Calculations on K2Rh2S3Se (Cm, no. 8) with PET-OMAD-S+D3(BJ) (machine-learned potential) yield a unit cell volume of 313.7 Å³ and a number of formula units Z of 2.

With HSE06+D3, we obtain for CuGaSi2P4 (I-42m) a unit cell volume (16 atoms) of 285.1 Å³ and a volume per atom of 17.82 Å³.